kyanite (Al2SiO5) in P-1 | r²SCAN | static εr 8.1; vs lab value: static permittivity 7.18 (kyanite, natural mineral)
AlMg5Y6 in Cmmm | r²SCAN | elastic stiffness C44 51.4 GPa | elastic stiffness C55 50.7 GPa | elastic stiffness C66 14.6 GPa
CdSe2Zn in R3m, native Se interstitial (Se_i) | r2SCAN+rVV10 with HSE06 band edges | number of unpaired electrons in the +1 charge state 1 | number of unpaired electrons in the 0 charge state 0.00
GaGeScTe4 in I-4 | PET-MAD-S 1.6 (machine-learned potential) | formation energy from the elements -0.48 eV/atom
Na5NpO4 in C2/m | r²SCAN | electron effective mass along b 0.31 m0 | electron effective mass at 17° from the a axis 4.1 m0 | electron effective mass along a direction 17° from the reciprocal axis c* 5.6 m0
Cu3HfZr in Cmcm | r²SCAN | N(EF) including spin-orbit coupling 0.66 per eV per atom | cohesive energy including spin-orbit coupling 4.79 eV/atom
SrFePu2N4 in Cmcm | r²SCAN | avg. Bader vol. (Sr) 17.7 Å³ | avg. Bader vol. (Fe) 10.0 Å³ | avg. Bader vol. (Pu) 16.9 Å³ | avg. Bader vol. (N) 14.4 Å³
CdK2SiTe4 in I-42m, applied [110]–[001] shear of +1.2% | r²SCAN | E_strain 0.134 meV per atom | τ 0.107 GPa
a-Si–Mg–O–N (32.2 at.% Si, 11.9 at.% Mg, 15.1 at.% O and 40.8 at.% N) | r2SCAN+rVV10 (remark: a learned potential made the glass; this method failed its lab check; its conductivities tend to be low) | vibrational thermal conductivity at 600 K in the Allen–Feldman model 1.62 W/(m·K)
CeHBr2 in R3m | r2SCAN+rVV10 shifted to the HSE06 gap | refractive index in the long-wavelength limit 1.87 | high-frequency dielectric constant 3.51 | refractive index n (λ = 589 nm) 1.90 | zero-frequency electronic birefringence Δn(0) 0.062 | double refraction for 589 nm light 0.067 | Abbe no. 46
VWN2 in Pmm2 | PBEsol | atomic volume 9.3 Å3/atom
Li2Se3Sn in Cc | HSE06 | computed direct band gap 2.17 eV
Al2Ca3Sb4 in Pnnm | r2SCAN+rVV10 | elastic stiffness C11 59.2 GPa | elastic stiffness C12 21.6 GPa | elastic stiffness C13 26.7 GPa | elastic stiffness C22 88.0 GPa | elastic stiffness C23 33.4 GPa | elastic stiffness C33 95.7 GPa
InRu3Y4 in P4/mmm | rMS-RPBEl | electronic density of states near the Fermi level (within about 0.2 eV) 0.572 states/eV per atom
IrNiRhV in Pmmm | r²SCAN | abs(CQ) for Ni 3.41 MHz | maximum nickel nuclear quadrupole resonance (NQR) frequency 1.71 MHz | Vzz(Rh) 4.88 ×10²¹ V/m² | asymmetry parameter η of the Rh EFG tensor 0.39
GaSeZr in P4/nmm, (100) face, 9.1 Å slab | r²SCAN | surface energy 1.45 J m-2
Al2NbNi8Rh in P4/mmm | r²SCAN | Bader partial charge averaged over Nb sites 1.38 e | Bader partial charge averaged over Ni sites -0.57 e | Bader partial charge averaged over Rh sites -0.77 e | Bader partial charge averaged over Al sites 1.98 e
Cl6Hg3Pa in C2/m | r2SCAN+rVV10 | avg. Bader vol. (Hg) 32.1 Å³ | avg. Bader vol. (Pa) 17.6 Å³ | avg. Bader vol. (Cl) 33.0 Å³
Ba5O2Sb2 in Ima2 | HSE06 | computed direct band gap 1.68 eV
Hf5Te4 (110) (I4/m)/Th (100) (Fm-3m) | r2SCAN+rVV10 | interface separation energy 1.65 J m-2 | minimum atom–atom distance between film and substrate 3.11 angstrom | contact potential difference V_CPD -0.04 eV
Pm-3m LuPd(110) on Ama2 Sr2GeSe4(010) | r2SCAN+rVV10 | minimum atom–atom distance between film and substrate 2.49 angstrom | interface dipole barrier 0.75 eV
Co5Ir4 in I4/mmm | r²SCAN | average interband ε₂ between 800 and 2500 nm 65
NiO5SbSc in P3c1 | r2SCAN+U (remark: the magnetic order is undecided) | net magnetic moment μ 0.00 Bohr magnetons per atom
CaGa3Rh2 in Cmcm | r²SCAN | hyperbolic bandwidth 0.00 eV | average interband ε₂ between 800 and 2500 nm 41